Simulation summary

Calculations on ZnZrO3 (R3c) with PBE+U yield a conventional cell volume (hexagonal axes) of 354.0 Å³ and a number of formula units Z of 6. With PBEsol, we obtain for cubic lanthanum aluminate (Pm-3m) a unit cell volume of 53.63 Å³ and a number of formula units Z of 1. Calculations on Ge3S2Se (P2/m) with PBEsol yield a cell volume V (Z = 2) of 237.5 Å³ and a volume per atom of 19.79 Å³. Calculations on Mg3In2Sn3 (Immm) with r²SCAN yield a cell volume (Z = 2) of 385.3 Å³. With PBEsol, we obtain for Sr2Ag6In (P-3m1) a unit cell volume of 201.0 Å³ and a number of atoms in the cell of 9. Calculations on ordered Cd0.2Zn0.8O (I-4m2) with AM05 yield a unit cell volume (20 atoms) of 253.0 Å³ and a volume per atom of 12.65 Å³. Calculations on Pb2ZnSn3S6 (C2/m) with SevenNet-l3i5 (machine-learned potential) yield a unit cell volume (Z = 2) of 608.9 Å³. Calculations on the calcium lead hafnium oxide CaPb2Hf3O9 (Cmmm) with MACE-MPA-0 (machine-learned potential) yield a cell volume (Z = 2) of 425.1 Å³. Calculations on Zr3NbAl2C2 (P3m1) with N12 yield a conventional cell volume (8 atoms) of 128.9 Å³. Calculations on Ti3NbSi2Ge2 (Pmmm) with r²SCAN yield a conventional cell volume (Z = 1) of 124.6 Å³ and a volume per atom of 15.58 Å³. Calculations on the Nd-Cu-Sn compound Nd3Cu4Sn4 (Immm) with r²SCAN yield a unit cell volume of 479.8 Å³ and a number of formula units Z of 2. With PBE+D3(BJ), we obtain for WMoP2Cl2 (P-6m2) a volume of the unit cell of 100.6 Å³, a number of formula units Z of 1 and a volume per atom of 16.77 Å³.